Calculated properties

Q: What does r2SCAN give for orthorhombic CaYCuTeS2 (Cmcm) (600 K)?
A: The lattice thermal conductivity along the a axis is 1.9 W/m·K, the lattice thermal conductivity κl in the b direction is 0.83 W/m·K and the κL along c is 1.6 W/m·K.

Q: What does r2SCAN+U give for rhombohedral NiMn2Ti3(PO4)6 (R3) (300 K)?
A: The lattice heat conductivity is 2.3 W/m·K, the isotopically pure lattice thermal conductivity is 2.3 W/m·K, the κph with boundary scattering for 100 nm grains is 1.8 W/m·K, the phonon thermal diffusivity Dph is 1.1 mm²/s, the volumetric specific heat at constant volume is 2.21 MJ/(m³ K) and the anharmonic linewidth/frequency (heat-capacity-weighted, %) is 3.2.

Task: estimate the r2SCAN result for BaTaSbO6 (P-31c) (at 600 K).
Answer: lattice heat conductivity 2.3 W/m·K, isotopically pure lattice thermal conductivity 2.3 W/m·K, κph with boundary scattering for 100 nm grains 2.0 W/m·K, phonon thermal diffusivity Dph 0.93 mm²/s, volumetric specific heat at constant volume 2.42 MJ/(m³ K) and anharmonic linewidth/frequency (heat-capacity-weighted, %) 3.5

Q: What does r2SCAN+U give for chromium orthovanadate-III (300 K)?
A: The lattice heat conductivity is 28 W/m·K, the isotopically pure lattice thermal conductivity is 28 W/m·K, the κph with boundary scattering for 100 nm grains is 15 W/m·K, the phonon thermal diffusivity Dph is 11 mm²/s, the volumetric specific heat at constant volume is 2.54 MJ/(m³ K) and the anharmonic linewidth/frequency (heat-capacity-weighted, %) is 0.64.